DFT results

Task: estimate the r²SCAN + spin-orbit coupling result for ReNCl4 (I4, #79) (remark: The undoped crystal's own electrons and holes change the coefficient by 10 μV/K or more up to 10¹⁹ per cm³ at 900 K, and the second set's often at heavier doping and lower temperature too. Those values hang on the gap, and on giving electrons and holes the same relaxation time. r2SCAN usually makes a gap too narrow. HSE06 gives these bands a gap of 1.87 eV).
Answer: conductivity-to-relaxation-time ratio (undoped, a direction, 600 K) 0.00024 ×10¹⁸ per Ω m s, conductivity-to-relaxation-time ratio (undoped, a direction, 900 K) 0.015 ×10¹⁸ per Ω m s, ratio of c-axis electrical conductivity to relaxation time at 600 K without doping 7.9e-05 ×10¹⁸ per Ω m s and ratio of c-axis electrical conductivity to relaxation time at 900 K without doping 0.0055 ×10¹⁸ per Ω m s

Q: What does r²SCAN give for RhFeMg (P4/nmm, #129)?
A: The free-carrier plasma energy without interband screening is 4.79 eV, the lowest of the three principal unscreened plasma energies is 4.70 eV, the lowest plasmon energy is 9.11 eV, the solar-weighted absorptance of an optically thick sample is 42 %, the daylight transmittance of a 10 nm film is 20 % and the width of the hyperbolic region is 0.00 eV.